DFT results

Hg3Zn3Se3STe2 (Cm)
functional: PET-OMat-S (machine-learned potential)
unit cell volume: 682.5 Å³
number of formula units Z: 2
volume per atom: 28.44 Å³

tetragonal TlInSe2 (I4/mcm)
functional: PET-OMAD-S (machine-learned potential)
volume of the conventional unit cell: 434.1 Å³
number of formula units Z: 4

Ba2RuN2 (I4/mmm)
functional: PET-OMat-S (machine-learned potential)
cell volume V: 231.5 Å³
number of atoms in the cell: 10
volume per atom: 23.15 Å³

Ca2As3PN8 (P1)
functional: DFT (PBEsol)
cell volume: 185.1 Å³
number of formula units Z: 1
volume per atom: 13.22 Å³

MgGa2GeN4 (Amm2)
functional: r2SCAN meta-GGA
unit cell volume (Z = 2): 186.8 Å³

AlBAs2 (P-3m1)
functional: PBE+D3(BJ)
unit cell volume (Z = 2): 139.1 Å³

NbMnGa (P-62m)
functional: r2SCAN meta-GGA
volume of the conventional unit cell: 140.8 Å³
number of formula units Z: 3
volume per atom: 15.65 Å³

Zn3SSeTe (Cm)
functional: DFT (PBEsol)
conventional cell volume (Z = 2): 275.2 Å³

thiourea phase V (CH4N2S)
functional: PET-OMat-S+D3(BJ) (machine-learned potential)
unit cell volume: 335.8 Å³
number of formula units Z: 4

Ti6PdAg (Pm-3)
functional: EAM (force field)
volume of the conventional unit cell (Z = 1): 143.5 Å³

CsKCuBrCl6 (I-4m2)
functional: DFT (PBEsol)
unit-cell volume (20 atoms): 566.5 Å³

CrTeBr (C2/m)
functional: r2SCAN+rVV10
cell volume (12 atoms): 320.6 Å³

KMgH3 (Pm-3m)
functional: r2SCAN meta-GGA
conventional cell volume: 63.60 Å³
number of atoms in the cell: 5

defect chalcopyrite CdIn2Te4 (I-4)
functional: PET-MAD-S 1.6 (machine-learned potential)
unit-cell volume (Z = 2): 507.0 Å³

norsethite BaMgC2O6 (R-3m)
functional: LAK
unit cell volume (hexagonal axes, 30 atoms): 366.4 Å³

AgIn2AsSe2 (I-4m2)
functional: r2SCAN meta-GGA
volume of the conventional unit cell: 339.0 Å³
number of formula units Z: 2

cubic perovskite CsPbF3
functional: vdW-DF-cx
cell volume V: 114.0 Å³
number of atoms in the cell: 5

Si5Ge (P3m1)
functional: DFT-LDA
cell volume (6 atoms): 119.4 Å³

CaIn2 (P63/mmc)
functional: DFT (PBEsol)
unit cell volume (Z = 2): 156.9 Å³
volume per atom: 26.15 Å³

Y3AlN (Pm-3m)
functional: vdW-DF3-opt2
cell volume: 106.7 Å³
number of atoms in the cell: 5

CsLaIn2Br6 (R3)
functional: r2SCAN meta-GGA
unit cell volume (hexagonal axes): 1291 Å³
number of formula units Z: 3
volume per atom: 43.03 Å³

HfCu4Zn (F-43m)
functional: PET-OMat-S (machine-learned potential)
volume of the unit cell: 329.2 Å³
number of atoms in the cell: 24

ZnSb2 (Pna21)
functional: r2SCAN meta-GGA
cell volume (Z = 4): 374.0 Å³
volume per atom: 31.17 Å³

hexagonal GaP
functional: r2SCAN+rVV10
volume of the conventional unit cell (Z = 2): 80.33 Å³
volume per atom: 20.08 Å³

rock salt InP
functional: DFT (PBE)
cell volume (Z = 4): 169.5 Å³

MgZn3SSe3 (P3m1)
functional: r2SCAN meta-GGA
unit cell volume: 182.2 Å³
number of formula units Z: 1

Zn3BeTe4 (P-43m)
functional: r2SCAN+rVV10
cell volume V: 213.0 Å³
number of formula units Z: 1
volume per atom: 26.63 Å³

Zn6HfO8 (Fm-3m)
functional: r2SCAN+D3(BJ)
unit cell volume (Z = 4): 633.8 Å³

CsRbCa2As2 (P4mm)
functional: PBE0
conventional cell volume (6 atoms): 217.7 Å³

CsNO3 (P31)
functional: r2SCAN meta-GGA
volume of the unit cell: 790.2 Å³
number of atoms in the cell: 45

Cr2TiO8 (P-3m1)
functional: r2SCAN+U+rVV10
conventional cell volume: 146.0 Å³
number of atoms in the cell: 11
volume per atom: 13.27 Å³

Zr2Co2In (P4/mbm)
functional: SevenNet-l3i5 (machine-learned potential)
cell volume: 173.3 Å³
number of formula units Z: 2
volume per atom: 17.33 Å³